r²SCAN+rVV10 predicts that Cu2Se (C2/m) has an imaginary dielectric function ε_2 (interband only) at 0.5 eV of 2.6, an imaginary dielectric function ε_2 (interband only) at 0.75 eV of 3.2, an imaginary dielectric function ε_2 (interband only) at 1 eV of 4.9, an imaginary dielectric function ε_2 (interband only) at 1.25 eV of 7.0, an imaginary dielectric function ε_2 (interband only) at 1.5 eV of 12 and an imaginary dielectric function ε_2 (interband only) at 2 eV of 15.

r²SCAN+rVV10 predicts that C20H18CoN6O10 (No. 2) has an average QTAIM atomic volume of Co of 9.4 Å³, an average QTAIM atomic volume of C of 8.7 Å³, an average QTAIM atomic volume of O of 16.6 Å³, an average QTAIM atomic volume of N of 13.7 Å³ and an average QTAIM atomic volume of H of 4.2 Å³.

DFT-r2SCAN gives Ca2InSi2 (Cmmm) a stiffness coefficient c11 of 123 GPa, a stiffness coefficient c12 of 22.5 GPa, a stiffness coefficient c13 of 33.7 GPa, a stiffness coefficient c22 of 72.4 GPa, a stiffness coefficient c23 of 29.9 GPa and a stiffness coefficient c33 of 80.1 GPa.

DFT-r2SCAN gives LaIr2P (No. 180) a colour parameter L* of 79, an a* value of -2, a colour coordinate b* of 1 and a metric chroma C*_ab of 2.

HSE06 + spin-orbit coupling predicts that CuGeSiP3 (Cm) has an intrinsic S at 300 K of -135 μV/K, an intrinsic S at 600 K of -62 μV/K and an intrinsic S at 900 K of -53 μV/K.

DFT (LDA) predicts that LaCaNi4In2 (No. 187) has a formation energy of -0.32 eV atom⁻¹.

DFT-r2SCAN predicts that Rb2BaOs2O7 (No. 139) has a formation energy of -1.72 eV atom⁻¹.

r²SCAN+U predicts that Ba5V5O14 (No. 5) has a band gap pressure coefficient of 14.5 meV/GPa, a computed slope of E_g versus the natural logarithm of volume of -1.51 eV, a computed dE_g^dir/d ln V of -1.49 eV, a fractional change in magnetic moment per fractional change in volume of 0.13 and a bulk modulus under hydrostatic loading of 104 GPa.